formula	space group	functional	band gap pressure coefficient [meV/GPa]	calculated derivative of the band gap with respect to ln V [eV]	calculated direct band gap deformation potential ∂E$_g$,dir/∂ln V [eV]	bulk modulus of elasticity [GPa]
AgBiCr$_2$O$_8$	I$\bar{4}$	r2SCAN	-13.4	1.31	1.26	97.6